At the r2SCAN+rVV10 level, In2Ag2Se3S (space group No. 5) shows an average frequency weighted by the Ag partial VDOS of 71 cm^-1, an average frequency weighted by the In partial VDOS of 123 cm^-1, an average frequency weighted by the Se partial VDOS of 148 cm^-1 and an average frequency weighted by the S partial VDOS of 250 cm^-1.
According to r2SCAN, AlBa3F9 (space group No. 62) has an average frequency weighted by the Ba partial VDOS of 103 cm^-1, an average frequency weighted by the Al partial VDOS of 467 cm^-1 and an average frequency weighted by the F partial VDOS of 267 cm^-1.
According to r2SCAN, ZnAg7F12 (space group No. 148) has a mean phonon frequency of 177 cm^-1, a Debye temperature ΘD based on the mean phonon frequency ⟨ω⟩ of 339 K, a largest frequency gap in the phonon band structure of 27 cm^-1, a zero-point energy (ZPE) of 32.9 meV per atom and a gravimetric heat capacity at constant volume (298 K) of 0.439 kJ/(kg K).
According to r2SCAN, NaCa2IO6 (space group P21/c) has an average frequency weighted by the Na partial VDOS of 230 cm^-1, an average frequency weighted by the Ca partial VDOS of 210 cm^-1, an average frequency weighted by the I partial VDOS of 281 cm^-1 and an average frequency weighted by the O partial VDOS of 440 cm^-1.
According to r2SCAN+rVV10, LiGaN4H8 (space group No. 4) has an average frequency weighted by the Li partial VDOS of 409 cm^-1, an average frequency weighted by the Ga partial VDOS of 208 cm^-1, an average frequency weighted by the N partial VDOS of 510 cm^-1 and an average frequency weighted by the H partial VDOS of 1632 cm^-1.
At the r2SCAN level, defect chalcopyrite zinc thiogallate (space group No. 82) shows an average frequency weighted by the Zn partial VDOS of 147 cm^-1, an average frequency weighted by the Ga partial VDOS of 185 cm^-1 and an average frequency weighted by the S partial VDOS of 270 cm^-1.
According to r2SCAN, Ba(ClO3)2·H2O (space group C2/c) has an average frequency weighted by the Ba partial VDOS of 90 cm^-1, an average frequency weighted by the H partial VDOS of 1657 cm^-1, an average frequency weighted by the Cl partial VDOS of 484 cm^-1 and an average frequency weighted by the O partial VDOS of 409 cm^-1.
At the r2SCAN level, aluminum hydroxide (Al(OH)3) (space group No. 19) shows an average frequency weighted by the Al partial VDOS of 415 cm^-1, an average frequency weighted by the O partial VDOS of 492 cm^-1 and an average frequency weighted by the H partial VDOS of 1736 cm^-1.
According to r2SCAN, MoW (space group No. 65) has an average frequency weighted by the W partial VDOS of 154 cm^-1 and an average frequency weighted by the Mo partial VDOS of 207 cm^-1.
At the r2SCAN+rVV10 level, MoWTe3Se (space group No. 156) shows an average frequency weighted by the W partial VDOS of 150 cm^-1, an average frequency weighted by the Mo partial VDOS of 211 cm^-1, an average frequency weighted by the Te partial VDOS of 142 cm^-1 and an average frequency weighted by the Se partial VDOS of 186 cm^-1.
At the r2SCAN level, PtSiSb (space group No. 61) shows a mean phonon frequency of 199 cm^-1, a Debye temperature ΘD based on the mean phonon frequency ⟨ω⟩ of 382 K, a largest frequency gap in the phonon band structure of 66 cm^-1, a zero-point energy (ZPE) of 37.0 meV per atom and a gravimetric heat capacity at constant volume (298 K) of 0.198 kJ/(kg K).
At the r2SCAN+U+rVV10 level, Mn(H2SO4)2(HSO4)2 (space group P21/c) shows an average frequency weighted by the Mn partial VDOS of 184 cm^-1, an average frequency weighted by the H partial VDOS of 1585 cm^-1, an average frequency weighted by the S partial VDOS of 678 cm^-1 and an average frequency weighted by the O partial VDOS of 512 cm^-1.
According to r2SCAN, perovskite calcium ruthenium trioxide has an average frequency weighted by the Ca partial VDOS of 211 cm^-1, an average frequency weighted by the Ru partial VDOS of 240 cm^-1 and an average frequency weighted by the O partial VDOS of 397 cm^-1.
At the r2SCAN level, L-Mg2NF shows an average frequency weighted by the Mg partial VDOS of 325 cm^-1, an average frequency weighted by the N partial VDOS of 517 cm^-1 and an average frequency weighted by the F partial VDOS of 250 cm^-1.
According to r2SCAN, WAl2Sr3O9 (space group No. 164) has an average frequency weighted by the Sr partial VDOS of 144 cm^-1, an average frequency weighted by the Al partial VDOS of 402 cm^-1, an average frequency weighted by the W partial VDOS of 208 cm^-1 and an average frequency weighted by the O partial VDOS of 448 cm^-1.
At the r2SCAN level, SnZr3O8 (space group No. 215) shows an average frequency weighted by the Zr partial VDOS of 214 cm^-1, an average frequency weighted by the Sn partial VDOS of 197 cm^-1 and an average frequency weighted by the O partial VDOS of 452 cm^-1.
According to r2SCAN, Zr6O (space group No. 162) has an average frequency weighted by the Zr partial VDOS of 150 cm^-1 and an average frequency weighted by the O partial VDOS of 386 cm^-1.
At the r2SCAN level, double perovskite OsInSr2O6 shows an average frequency weighted by the Sr partial VDOS of 133 cm^-1, an average frequency weighted by the In partial VDOS of 186 cm^-1, an average frequency weighted by the Os partial VDOS of 197 cm^-1 and an average frequency weighted by the O partial VDOS of 401 cm^-1.
At the r2SCAN level, Ag2HgSiSe2S2 (space group Fmm2) shows an average frequency weighted by the Ag partial VDOS of 69 cm^-1, an average frequency weighted by the Hg partial VDOS of 52 cm^-1, an average frequency weighted by the Si partial VDOS of 359 cm^-1, an average frequency weighted by the Se partial VDOS of 150 cm^-1 and an average frequency weighted by the S partial VDOS of 249 cm^-1.
According to r2SCAN+U, Pt2CoO6 (space group No. 162) has an average frequency weighted by the Co partial VDOS of 196 cm^-1, an average frequency weighted by the Pt partial VDOS of 198 cm^-1 and an average frequency weighted by the O partial VDOS of 478 cm^-1.
According to r2SCAN, Y3FrF10 (space group No. 225) has an average frequency weighted by the Fr partial VDOS of 72 cm^-1, an average frequency weighted by the Y partial VDOS of 197 cm^-1 and an average frequency weighted by the F partial VDOS of 276 cm^-1.
According to r2SCAN, Pt2CuIn (space group P4/mmm) has an average frequency weighted by the Pt partial VDOS of 104 cm^-1, an average frequency weighted by the Cu partial VDOS of 141 cm^-1 and an average frequency weighted by the In partial VDOS of 146 cm^-1.
At the r2SCAN level, Sr3MgPtO6 (space group R-3c) shows an average frequency weighted by the Sr partial VDOS of 149 cm^-1, an average frequency weighted by the Mg partial VDOS of 299 cm^-1, an average frequency weighted by the Pt partial VDOS of 201 cm^-1 and an average frequency weighted by the O partial VDOS of 401 cm^-1.
According to r2SCAN+U, Mn3Ba4O10 (space group No. 64) has an average frequency weighted by the Ba partial VDOS of 106 cm^-1, an average frequency weighted by the Mn partial VDOS of 335 cm^-1 and an average frequency weighted by the O partial VDOS of 402 cm^-1.
At the r2SCAN level, lithium hexafluorogermanate (Li2GeF6) (space group No. 150) shows an average frequency weighted by the Li partial VDOS of 329 cm^-1, an average frequency weighted by the Ge partial VDOS of 312 cm^-1 and an average frequency weighted by the F partial VDOS of 336 cm^-1.
According to r2SCAN+U, melilite-type MnEu2Si2O7 has a mean phonon frequency of 399 cm^-1, a Debye temperature ΘD based on the mean phonon frequency ⟨ω⟩ of 765 K, a largest frequency gap in the phonon band structure of 183 cm^-1, a zero-point energy (ZPE) of 74.1 meV per atom and a gravimetric heat capacity at constant volume (298 K) of 0.411 kJ/(kg K).
According to r2SCAN, Sc2Cu2Ge4O13 (space group No. 11) has an average frequency weighted by the Cu partial VDOS of 203 cm^-1, an average frequency weighted by the Sc partial VDOS of 285 cm^-1, an average frequency weighted by the Ge partial VDOS of 301 cm^-1 and an average frequency weighted by the O partial VDOS of 473 cm^-1.
According to r2SCAN, ErSF (space group No. 129) has an average frequency weighted by the Er partial VDOS of 118 cm^-1, an average frequency weighted by the S partial VDOS of 268 cm^-1 and an average frequency weighted by the F partial VDOS of 284 cm^-1.
At the r2SCAN+rVV10 level, RbAgThSe3 (space group Cmcm) shows an average frequency weighted by the Rb partial VDOS of 70 cm^-1, an average frequency weighted by the Ag partial VDOS of 89 cm^-1, an average frequency weighted by the Th partial VDOS of 97 cm^-1 and an average frequency weighted by the Se partial VDOS of 136 cm^-1.
According to r2SCAN+U, VZrSr2O6 (space group No. 2) has an average frequency weighted by the Sr partial VDOS of 124 cm^-1, an average frequency weighted by the Zr partial VDOS of 237 cm^-1, an average frequency weighted by the V partial VDOS of 313 cm^-1 and an average frequency weighted by the O partial VDOS of 387 cm^-1.
According to r2SCAN, C15 Ir2Sr has an average frequency weighted by the Sr partial VDOS of 144 cm^-1 and an average frequency weighted by the Ir partial VDOS of 97 cm^-1.
At the r2SCAN+rVV10 level, K4PtAs2 (space group R-3m) shows an average frequency weighted by the K partial VDOS of 102 cm^-1, an average frequency weighted by the Pt partial VDOS of 82 cm^-1 and an average frequency weighted by the As partial VDOS of 124 cm^-1.